Calculated properties

Q: What does r2SCAN meta-GGA give for orthorhombic SnP₂ (tin phosphide) in Cmmm?
A: The energy above hull is 80 meV/atom, the cohesive energy is 3.30 eV/atom, the states at Fermi level is 0.35 per eV per atom, the unenhanced Sommerfeld coefficient is 2.46 mJ/(mol K²), the density is 4.24 g/cm³ and the formation energy with spin-orbit coupling is 0.046 eV/atom.

Q: What does r2SCAN meta-GGA give for hexagonal La₂RhPdP₂ (lanthanum rhodium palladium phosphide) in P6̄m2?
A: The energy above hull is 6 meV/atom, the cohesive energy is 5.44 eV/atom, the states at Fermi level is 0.26 per eV per atom, the unenhanced Sommerfeld coefficient is 3.72 mJ/(mol K²) and the density is 7.27 g/cm³.

Task: estimate the r2SCAN meta-GGA result for tetragonal intermetallic TaNi₃Zn₂ in P4/mmm.
Answer: energy above hull 42 meV/atom, cohesive energy 4.38 eV/atom, states at Fermi level 0.51 per eV per atom, unenhanced Sommerfeld coefficient 7.26 mJ/(mol K²), density 10.9 g/cm³ and formation energy with spin-orbit coupling -0.234 eV/atom

Q: What does r2SCAN meta-GGA give for tetragonal intermetallic LaFe₄Zn₈ in I4/mmm?
A: The energy above hull is 141 meV/atom, the cohesive energy is 2.71 eV/atom, the states at Fermi level is 0.50 per eV per atom, the unenhanced Sommerfeld coefficient is 15.5 mJ/(mol K²) and the density is 7.46 g/cm³.